formula; space group; theory; result
C11H12O3; P21; r2SCAN+rVV10; "electron effective mass for density of states calculations 16 mₑ; effective density of states in the conduction band at 300 K 1.6e+21 cm⁻³; energy separation between the two lowest conduction bands 0.00 eV; hole effective mass 20 mₑ; hole DOS mass m_dh 17 mₑ; N_V (300 K) 1.7e+21 cm⁻³"
ordered Na1.5Li0.5Te; P-4m2; r2SCAN+rVV10; "electron effective mass for density of states calculations 0.25 mₑ; effective density of states in the conduction band at 300 K 3.1e+18 cm⁻³; energy separation between the two lowest conduction bands 0.32 eV; hole effective mass 1.5 mₑ; hole DOS mass m_dh 5.0 mₑ; N_V (300 K) 2.8e+20 cm⁻³"
CaGeN2; Pna21; r²SCAN; "electron effective mass for density of states calculations 0.33 mₑ; effective density of states in the conduction band at 300 K 4.8e+18 cm⁻³; energy separation between the two lowest conduction bands 0.90 eV; hole effective mass 3.5 mₑ; hole DOS mass m_dh 9.5 mₑ; N_V (300 K) 7.3e+20 cm⁻³"
γ-yttrium disilicate; -; r²SCAN; "electron effective mass for density of states calculations 0.55 mₑ; effective density of states in the conduction band at 300 K 1e+19 cm⁻³; energy separation between the two lowest conduction bands 0.69 eV; hole effective mass 3.2 mₑ; hole DOS mass m_dh 3.1 mₑ; N_V (300 K) 1.4e+20 cm⁻³"
TlSnF7; P2_1/c; r²SCAN; "electron effective mass for density of states calculations 0.42 mₑ; effective density of states in the conduction band at 300 K 6.8e+18 cm⁻³; energy separation between the two lowest conduction bands 1.19 eV; hole DOS mass m_dh 30 mₑ; N_V (300 K) 4e+21 cm⁻³; energy offset between the first and second valence bands 0.00 eV"
Ca4GeN4; P-1; r²SCAN; "electron effective mass for density of states calculations 0.37 mₑ; effective density of states in the conduction band at 300 K 5.6e+18 cm⁻³; energy separation between the two lowest conduction bands 1.04 eV; hole effective mass 2.7 mₑ; hole DOS mass m_dh 4.5 mₑ; N_V (300 K) 2.4e+20 cm⁻³"
C17H11N3O3; P2_1; r2SCAN+rVV10; "electron effective mass for density of states calculations 9.4 mₑ; effective density of states in the conduction band at 300 K 7.3e+20 cm⁻³; energy separation between the two lowest conduction bands 0.00 eV; hole effective mass 31 mₑ; hole DOS mass m_dh 13 mₑ; N_V (300 K) 1.2e+21 cm⁻³"
Cs2PdHg2H4; I4/mmm; r²SCAN; "electron effective mass for density of states calculations 1.2 mₑ; effective density of states in the conduction band at 300 K 3.5e+19 cm⁻³; energy separation between the two lowest conduction bands 0.63 eV; hole effective mass 0.13 mₑ; hole DOS mass m_dh 1.9 mₑ; N_V (300 K) 6.8e+19 cm⁻³"
C12H12Cl2CuN8O8; C2/m; r2SCAN+rVV10; "electron effective mass for density of states calculations 18 mₑ; effective density of states in the conduction band at 300 K 2e+21 cm⁻³; CB1–CB2 separation within the CBM spin channel 2.04 eV; energy of the opposite-spin conduction band minimum above the CBM 2.02 eV; hole effective mass 2.3 mₑ; hole DOS mass m_dh 3.8 mₑ"
K2PmSmS4; P2/m; r2SCAN+rVV10; "electron effective mass for density of states calculations 1.2 mₑ; effective density of states in the conduction band at 300 K 3.4e+19 cm⁻³; energy separation between the two lowest conduction bands 0.01 eV; hole effective mass 0.90 mₑ; hole DOS mass m_dh 1.7 mₑ; N_V (300 K) 5.5e+19 cm⁻³"
C11H12FIN4O3; P1; r2SCAN+rVV10; "electron effective mass for density of states calculations 3.5 mₑ; effective density of states in the conduction band at 300 K 1.6e+20 cm⁻³; energy separation between the two lowest conduction bands 0.57 eV; hole effective mass 3.0 mₑ; hole DOS mass m_dh 3.2 mₑ; N_V (300 K) 1.4e+20 cm⁻³"
Na2BeSnF6; P1; r²SCAN; "electron effective mass for density of states calculations 1.2 mₑ; effective density of states in the conduction band at 300 K 3.5e+19 cm⁻³; energy separation between the two lowest conduction bands 0.83 eV; hole effective mass 2.6 mₑ; hole DOS mass m_dh 4.0 mₑ; N_V (300 K) 2e+20 cm⁻³"